Simulation summary

| formula | symmetry | system | functional | remark | result | experimental value |
|---|---|---|---|---|---|---|
| AcNaS2 | I4_1/amd | - | HSE06 | - | calculated band gap Eg 3.5 eV | - |
| MnMgBaS3 | Cmcm | - | r2SCAN | - | formation energy relative to the convex hull 51 meV per atom; cohesive energy 4.36 eV per atom; density ρ 3.82 g/cm³ | - |
| Nb6Rb3SBr17 | C2/c | - | r²SCAN+rVV10 shifted to the HSE06 gap | - | calculated onset energy in excess of the band gap Eg 0.02 eV; E_onset (direct absorption, α = 10/μm) 0.88 eV; α_dir(589 nm) 2.6 per μm; maximum theoretical PV efficiency for a 0.5-micrometer-thick absorber (direct absorption only) 22.3 % | - |
| Ru6Ti5Zr | Immm | - | r2SCAN | - | optical dielectric constant (real part, 633 nm) 20; imaginary part of the relative permittivity at 633 nm 36 | - |
| In4La5Sr | P4/mmm | - | r2SCAN | - | spontaneous magnetization 0.043 T; spin polarization ratio at the Fermi level -6 % | - |
| BaSrZrNbO6 | F-43m | - | r2SCAN | - | Ba-site Vzz 0.00 ×10²¹ V/m²; Sr-site Vzz 0.00 ×10²¹ V/m²; Zr-site Vzz 0.00 ×10²¹ V/m²; Nb-site Vzz 0.00 ×10²¹ V/m²; O-site Vzz 1.04 ×10²¹ V/m²; O quadrupolar asymmetry parameter ηQ 0.51 | - |
| YGaGe | P3m1 | neutral Y vacancy, 24-atom cell | HSE06 | - | DOS within ~0.4 eV of EF 0.237 states/eV per atom | - |
| hexagonal SnFe | - | dilute limit of Si doping | r2SCAN | it replaces Sn; with a chemical potential of 0.0 eV for the replaced atom | solution enthalpy referenced to the pure solute element 0.17 eV | - |
| Ga2Os | Fddd | - | r2SCAN | - | density ρ 12.90 g/cm³; signed distance to the hull of all other phases (positive above) 64 meV per atom; cohesive energy 4.77 eV per atom | - |
| AlNiGe | F-43m | - | r²SCAN+rVV10 | - | DOS within ~0.2 eV of EF 0.328 states/eV per atom; mean Fermi velocity ⟨vF⟩ 9.238 10⁵ m/s | - |
| NiZrSb | Pnma | - | r2SCAN | - | Sb 5p orbital occupancy per atom 3.7; normalized first moment of the occupied Sb 5p projected density of states about EF -4.33 eV | - |
| SnGaBaH | P3m1 | Sn-site N, μi fixed by the host's decomposition phases | r²SCAN with HSE06 band edges | - | formation energy with the Fermi level at midgap 3.20 eV | - |
| Ag2MnSe3 | C2/c | - | r2SCAN | - | DOS at EF 0.37 per eV per atom | - |
| Aea2 Si2CN4(100) grown on Fm-3m Pd(111) | - | - | r²SCAN+rVV10 | this method missed its lab check | out-of-plane optical permittivity ε∞,⊥ of the film 2.89 | - |
| Rb5Ce2Br12 | C2/m | - | r²SCAN+U | - | average Bader volume of Rb 29.8 Å^3; average Bader volume of Ce 19.7 Å^3; average Bader volume of Br 40.1 Å^3 | - |
| Y3LuO6 | C2 | O-site Cl, 4c site (0.14, 0.38, 0.26) | r²SCAN with HSE06 band edges | further charges may be stable | number of unpaired spins in charge state +1 0.00; number of unpaired spins in charge state 0 1 | - |
| Zn4TeSe3 | R3m | - | HSEsol | the crystal is unstable | reaction energy for release of solid selenium 1.665 eV per Se atom | - |
| SnPo | P6_3/mmc | - | r²SCAN+rVV10 | - | K0 42 GPa | - |
| Y3ZrCo6Al2 | R3m | - | PBEsol | - | V/N 15 A^3/atom | - |
| InAuPt2 | P4/mmm | - | r2SCAN | - | Im ε_inter at ħω = 3 eV 12; Im ε_inter at ħω = 5 eV 6.6 | - |
| In3LaSe6 | P2_1/m | - | r²SCAN+rVV10 | - | energy spacing of the two uppermost valence bands 0.32 eV | - |
| Bi4Rh | P4/nbm | - | r²SCAN+rVV10 | - | shear modulus μ 16.7 GPa; Young's modulus of elasticity 46.4 GPa; Poisson's ratio ν 0.39; density ρ 11.6 g/cm³; bulk modulus under hydrostatic loading 65.7 GPa; A^U 4.1 | Bi4Rh (α, Ia-3d): density 11.24 g/cm³ (pycnometric) |
| WLu6O12 | R-3 | - | HSE06 | - | calculated minimum direct band gap 4.42 eV | - |
| BeCu2SiSe4 | I-42m | Be on the Cu site, in the growth regime where the defect forms most readily | r²SCAN with HSE06 band edges | further charges may be stable | formation energy (charge +1, Fermi level at VBM) 0.09 eV | - |
| MgSr5S6 | C2/m | +2.4% [010] uniaxial strain | PBEsol | - | lowest zone-centre optic mode frequency (negative when imaginary) 90.22 1/cm | - |
| Y4MgGa12 | Im-3m | - | r2SCAN | - | Fermi-level DOS projected onto Y 4d orbitals (per eV per Y atom) 0.67; Fermi-level DOS projected onto Ga 4s orbitals (per eV per Ga atom) 0.067; Fermi-level DOS projected onto Ga 4p orbitals (per eV per Ga atom) 0.30 | - |
| NiCu4Se4 | I-42m | - | r2SCAN | - | mean Bader charge on copper atoms 0.46 e; mean Bader charge on nickel atoms 0.44 e; mean Bader charge on selenium atoms -0.57 e | - |
| ZnSe | Fm-3m | - | HSE06+D3 | - | magnetic moment per atom 0.0 Bohr magnetons per atom | - |
| BaAgIn5 | P4/mmm | - | r2SCAN | - | In 5p orbital occupancy per atom 2.0; normalized first moment of the occupied In 5p projected density of states about EF -2.65 eV | - |
| Ir6Ti2B | Fm-3m | - | r2SCAN | - | V/N 14 A^3/atom | - |
| MnLaCsCl6 | P312 | - | r²SCAN+U+rVV10 shifted to the HSE06 gap | - | E_onset (direct absorption, α = 1/μm) 5.36 eV; calculated onset energy in excess of the band gap Eg 0.04 eV; E_onset (direct absorption, α = 10/μm) 6.47 eV; α_dir(589 nm) 0.00 per μm; maximum theoretical PV efficiency for a 0.5-micrometer-thick absorber (direct absorption only) 0.0 % | - |
| RhPS4 | P-1 | at 300 K | r²SCAN+rVV10 | - | frequency ω at which the normalized cumulative κL reaches 50% 49 1/cm; frequency ω at which the normalized cumulative κL reaches 90% 163 1/cm | - |